Calculated properties

| Crystal | Space group | Functional | E above hull [meV atom⁻¹] | Cohesive energy E_c [eV/atom] | DOS at E_F [per eV per atom] | γ_bare [mJ/(mol K²)] | Crystal density [g/cm3] |
|---|---|---|---|---|---|---|---|
| Y2ScIn3 | P4/mmm, #123 | r²SCAN | 31 | 3.81 | 0.53 | 7.50 | 6.26 |